First-principles data

Ru2Rh3Pt2 (space group C2/m, #12) / HSE12s / unit cell volume: 192.2 Å³ / number of formula units Z: 2